Within DFT (r2SCAN), TiPdZn (space group I4mm) is found to have a density of states at the Fermi energy of 0.46 per eV per atom.

Within DFT (r2SCAN), Y<sub>2</sub>PdAu<sub>8</sub> (space group Immm, #71) is found to have a density of states at the Fermi energy of 0.38 per eV per atom.

RbTh<sub>2</sub>Se<sub>6</sub> (space group Immm, #71) was studied in r2SCAN+rVV10, where its density of states at the Fermi energy equals 0.080 per eV per atom.

Ba2SrAl2Ge2 (space group Immm) was studied in DFT (r2SCAN), where its density of states at the Fermi energy equals 0.31 per eV per atom.

Ti<sub>8</sub>ON<sub>7</sub> (space group Fm-3m, #225) was studied in DFT (r2SCAN), where its density of states at the Fermi energy equals 0.39 per eV per atom.

Within r2SCAN+rVV10, NaAu<sub>2</sub>Sb<sub>2</sub> (space group C2/m, #12) is found to have a density of states at the Fermi energy of 0.21 per eV per atom.

Ca<sub>2</sub>Y<sub>3</sub>Te<sub>6</sub> (space group C2/m, #12) was studied in r2SCAN+rVV10, where its density of states at the Fermi energy equals 0.27 per eV per atom.

Within r2SCAN+rVV10, La<sub>8</sub>CSe<sub>4</sub>S<sub>3</sub> (space group R-3m, #166) is found to have a density of states at the Fermi energy of 0.44 per eV per atom.

ZrCu<sub>6</sub>Al<sub>6</sub> (space group Immm, #71) was studied in DFT (r2SCAN), where its density of states at the Fermi energy equals 0.33 per eV per atom.

FeAu3 (space group P4/mmm) was studied in DFT (r2SCAN), where its density of states at the Fermi energy equals 0.47 per eV per atom.

Ag<sub>8</sub>BSe<sub>6</sub> (space group Pmn2<sub>1</sub>, #31) was studied in DFT (r2SCAN), where its density of states at the Fermi energy equals 0.55 per eV per atom.

Within DFT (r2SCAN), Y<sub>2</sub>VB<sub>6</sub> (space group P6/mmm, #191) is found to have a density of states at the Fermi energy of 0.19 per eV per atom.

Ba<sub>2</sub>Mg<sub>16</sub>In (space group R3m, #160) was studied in DFT (r2SCAN), where its density of states at the Fermi energy equals 0.45 per eV per atom.

Within DFT (r2SCAN), Y<sub>2</sub>B<sub>5</sub> (space group C2/c, #15) is found to have a density of states at the Fermi energy of 0.19 per eV per atom.

Within DFT (r2SCAN), Y<sub>4</sub>InSnC<sub>2</sub> (space group P-6m2, #187) is found to have a density of states at the Fermi energy of 0.30 per eV per atom.

Within DFT (r2SCAN), Ta2Co3Ni3 (space group Pmmm) is found to have a density of states at the Fermi energy of 0.53 per eV per atom.